First-principles data

Calculations on Sb$_{3}$SeY$_{4}$ in Cmmm with r²SCAN+rVV10 yield a Re ε$_{r}$ at 633 nm wavelength of 9.6 and an optical dielectric constant (imaginary part, 633 nm) of 8.1. Calculations on Cu3TiSe4 in P-43m with r2SCAN yield a Re ε$_{r}$ at 633 nm wavelength of 7.8 and an optical dielectric constant (imaginary part, 633 nm) of 0.68. With r2SCAN, we obtain for NbPt$_{9}$Y$_{2}$ in P4/mmm a Re ε$_{r}$ at 633 nm wavelength of 19 and an optical dielectric constant (imaginary part, 633 nm) of 38. With r2SCAN, we obtain for CaRh6Ge3Si in P-6m2 a Re ε$_{r}$ at 633 nm wavelength of 0.45 and an optical dielectric constant (imaginary part, 633 nm) of 21. Calculations on PRuTi in Pnma with r2SCAN yield a Re ε$_{r}$ at 633 nm wavelength of 6.8 and an optical dielectric constant (imaginary part, 633 nm) of 27. With r2SCAN, we obtain for TaNb2Al2 in P4/mbm a Re ε$_{r}$ at 633 nm wavelength of 4.6 and an optical dielectric constant (imaginary part, 633 nm) of 18. With r2SCAN, we obtain for CuNi$_{2}$Pd in P4/mmm a Re ε$_{r}$ at 633 nm wavelength of -11 and an optical dielectric constant (imaginary part, 633 nm) of 18. With r2SCAN, we obtain for Ni$_{2}$PtV in I-4m2 a Re ε$_{r}$ at 633 nm wavelength of 13 and an optical dielectric constant (imaginary part, 633 nm) of 49. With r2SCAN, we obtain for AgLa$_{2}$Pd$_{3}$Zn$_{4}$ in P-4m2 a Re ε$_{r}$ at 633 nm wavelength of -6.5 and an optical dielectric constant (imaginary part, 633 nm) of 11. Calculations on Al$_{2}$Ir$_{3}$Mg in Cmmm with r2SCAN yield a Re ε$_{r}$ at 633 nm wavelength of 2.2 and an optical dielectric constant (imaginary part, 633 nm) of 14. With r2SCAN, we obtain for chalcopyrite CuSe$_{2}$Tl a Re ε$_{r}$ at 633 nm wavelength of 2.6 and an optical dielectric constant (imaginary part, 633 nm) of 8.4. Calculations on BiO2 in P42/mnm with r2SCAN yield a Re ε$_{r}$ at 633 nm wavelength of 2.9 and an optical dielectric constant (imaginary part, 633 nm) of 0.68.